tetragonal dizinc titanate (Zn2TiO4) (P4_322, No. 95)
functional: HSE06
volume of the conventional unit cell: 304.4 Å³
number of formula units Z: 4

monoclinic AgSb3S5 (C2/m, No. 12)
functional: r²SCAN
volume of the conventional unit cell: 852.1 Å³
number of atoms in the cell: 36

cubic K2CdNiF6 (Fm-3m, No. 225)
functional: r²SCAN
volume of the conventional unit cell: 587.2 Å³
number of atoms in the cell: 40
volume per atom: 14.68 Å³

hexagonal Sc3RhCo2Sn3 (P-62m, No. 189)
functional: PBE
volume of the conventional unit cell: 164.4 Å³
number of atoms in the cell: 9
volume per atom: 18.27 Å³